First-principles data

titanium tantalum oxide (Ti3TaO) (Pm-3m, no. 221) / PBEsol+DMFT / Sommerfeld coefficient γ 7.125 mJ/(mol K²)
α-BiBr (C2/m) / r2SCAN+rVV10 / isochoric molar heat capacity at 50 K 31.0 J/(mol K) / isochoric molar heat capacity at 100 K 43.2 J/(mol K) / isochoric molar heat capacity at 200 K 48.0 J/(mol K) / isochoric molar heat capacity at 298 K 49.0 J/(mol K) / isochoric molar heat capacity at 600 K 49.6 J/(mol K) / isochoric molar heat capacity at 1000 K 49.8 J/(mol K)
cobalt silicide (Co11Si5) (Pm-3m, no. 221) / PBEsol+DMFT / Sommerfeld coefficient γ 289.9 mJ/(mol K²)
V2MoSeTe5 (Cm) / PBEsol+DMFT / Sommerfeld coefficient γ 33.975 mJ/(mol K²)
WMoB2 (Pmc21) / r²SCAN / hull distance 37 meV per atom / E_coh 6.92 eV atom⁻¹ / N(E_F) 0.46 per eV per atom / bare electronic specific heat coefficient γ 4.32 mJ/(mol K²) / density 12.08 g/cm3 / spin-orbit-corrected formation energy per atom -0.410 eV atom⁻¹
YCoIr intermetallic (Imma, no. 74) / r²SCAN / hull distance 7 meV per atom / E_coh 5.90 eV atom⁻¹ / N(E_F) 0.58 per eV per atom / bare electronic specific heat coefficient γ 4.14 mJ/(mol K²) / density 11.2 g/cm3 / spin-orbit-corrected formation energy per atom -0.572 eV atom⁻¹
Ba2SrCu3O6 (P4/mmm) / r²SCAN / hull distance 33 meV per atom / E_coh 4.74 eV atom⁻¹ / N(E_F) 0.43 per eV per atom / bare electronic specific heat coefficient γ 12.2 mJ/(mol K²) / density 5.85 g/cm3
cobalt aluminum boride (CoAlB) (P-62m, no. 189) / PET-MAD, harmonic, on a structure that the potential relaxed and DFT didn't / upper-to-lower edge frequency ratio of the lowest phonon band gap (machine-learning potential, 1 if no gap) 1.18 / zero-point vibrational energy (ZPVE) from a machine-learning interatomic potential 68.4 meV per atom / harmonic lattice entropy at 298 K from ML force field phonons 49.2 J/(mol K)
LaTaNbRu2 intermetallic (I-4m2, no. 119) / r²SCAN / hull distance 86 meV per atom / E_coh 6.45 eV atom⁻¹ / N(E_F) 0.73 per eV per atom / bare electronic specific heat coefficient γ 8.55 mJ/(mol K²) / density 9.79 g/cm3 / spin-orbit-corrected formation energy per atom -0.268 eV atom⁻¹
cobalt manganite (CoMn2O4) (I4_1/amd, no. 141) / r2SCAN+U / vibrational entropy S_vib at T = 50 K 4.9 J/(mol K) / vibrational entropy S_vib at T = 100 K 25.2 J/(mol K) / vibrational entropy S_vib at T = 200 K 77.0 J/(mol K) / vibrational entropy S_vib at T = 298 K 123.9 J/(mol K) / vibrational entropy S_vib at T = 600 K 228.9 J/(mol K) / vibrational entropy S_vib at T = 1000 K 314.3 J/(mol K)
yttrium chromium titanium oxide (YCrTiO5) (Pbam, no. 55) / r2SCAN+U / vibrational entropy S_vib at T = 50 K 4.8 J/(mol K) / vibrational entropy S_vib at T = 100 K 25.6 J/(mol K) / vibrational entropy S_vib at T = 200 K 81.6 J/(mol K) / vibrational entropy S_vib at T = 298 K 133.6 J/(mol K) / vibrational entropy S_vib at T = 600 K 251.2 J/(mol K) / vibrational entropy S_vib at T = 1000 K 348.0 J/(mol K)
calcium lanthanum telluride (Ca6LaTe8) (Fm-3m, no. 225) / r2SCAN+rVV10 / hull distance 103 meV per atom / E_coh 4.27 eV atom⁻¹ / N(E_F) 0.51 per eV per atom / bare electronic specific heat coefficient γ 18.0 mJ/(mol K²) / density 4.57 g/cm3 / spin-orbit-corrected formation energy per atom -1.767 eV atom⁻¹
CoSe (P42/mmc) / PBEsol+DMFT / Sommerfeld coefficient γ 16.970 mJ/(mol K²)
TmFeO3 (Pnma) / r2SCAN+U / vibrational entropy S_vib at T = 50 K 7.0 J/(mol K) / vibrational entropy S_vib at T = 100 K 25.0 J/(mol K) / vibrational entropy S_vib at T = 200 K 66.0 J/(mol K) / vibrational entropy S_vib at T = 298 K 101.0 J/(mol K) / vibrational entropy S_vib at T = 600 K 177.5 J/(mol K) / vibrational entropy S_vib at T = 1000 K 238.5 J/(mol K)
Pd4Pt3Ga intermetallic (C2/m, no. 12) / r²SCAN / hull distance 35 meV per atom / E_coh 4.77 eV atom⁻¹ / N(E_F) 1.13 per eV per atom / bare electronic specific heat coefficient γ 21.36 mJ/(mol K²) / density 15.04 g/cm3 / spin-orbit-corrected formation energy per atom -0.234 eV atom⁻¹
silver copper platinum oxide (AgCuPtO4) (C2/m, no. 12) / r²SCAN / isochoric molar heat capacity at 50 K 26.6 J/(mol K) / isochoric molar heat capacity at 100 K 58.8 J/(mol K) / isochoric molar heat capacity at 200 K 107.8 J/(mol K) / isochoric molar heat capacity at 298 K 135.8 J/(mol K) / isochoric molar heat capacity at 600 K 163.1 J/(mol K) / isochoric molar heat capacity at 1000 K 170.1 J/(mol K)
ErNi4Cd intermetallic (F-43m, no. 216) / r²SCAN / hull distance 0.0 meV per atom / N(E_F) 0.66 per eV per atom / bare electronic specific heat coefficient γ 9.30 mJ/(mol K²) / density 10.28 g/cm3
TiNbCo10 (C2/m) / PBEsol+DMFT / Sommerfeld coefficient γ 125.5 mJ/(mol K²)
CoNi (P4/nmm), 4 + 4 superlattice / PBEsol+DMFT / Sommerfeld coefficient γ 27.16 mJ/(mol K²)
calcium phosphide (Ca8P5) (Amm2, no. 38) / r2SCAN+rVV10 / hull distance 33 meV per atom / E_coh 3.99 eV atom⁻¹ / N(E_F) 0.28 per eV per atom / bare electronic specific heat coefficient γ 8.7 mJ/(mol K²) / density 2.40 g/cm3
PdAg6Au5 intermetallic (Immm, no. 71) / r²SCAN / hull distance 0.0 meV per atom / E_coh 3.30 eV atom⁻¹ / N(E_F) 0.22 per eV per atom / bare electronic specific heat coefficient γ 6.4 mJ/(mol K²) / density 14.07 g/cm3 / spin-orbit-corrected formation energy per atom -0.096 eV atom⁻¹
BaSrCaRuO6 (F-43m, no. 216) / PBEsol+DMFT (remark: not the ground state) / Sommerfeld coefficient γ 53.96 mJ/(mol K²)
Ta2PtSe4S2 (C2/m) / r2SCAN+rVV10 / hull distance 14 meV per atom / E_coh 5.27 eV atom⁻¹ / N(E_F) 0.15 per eV per atom / bare electronic specific heat coefficient γ 3.15 mJ/(mol K²) / density 8.03 g/cm3 / spin-orbit-corrected formation energy per atom -0.845 eV atom⁻¹
VPt2S4Te2 (C2/m, no. 12), two-dimensional structure, thickness 1 layer / PBEsol+DMFT / Sommerfeld coefficient γ 70.749 mJ/(mol K²)